First-principles data

When monoclinic TaLaO4 [P21/c, No. 14] is calculated with MPB, on r²SCAN with the gap of HSE06, the least pitch of two waveguides at 633 nm is 988 nm.